At the DFT-HSE06 level, orthorhombic BaCe2O4 (Pnma) shows a theoretical band-gap energy of 2.0 eV.